[r²SCAN] InYSi (space group No. 63): cell volume V (Z = 4) = 273.1 Å³, volume per atom = 22.76 Å³
[PBEsol+D3(BJ)] Ga4PBi3 (space group No. 215): conventional cell volume (8 atoms) = 220.2 Å³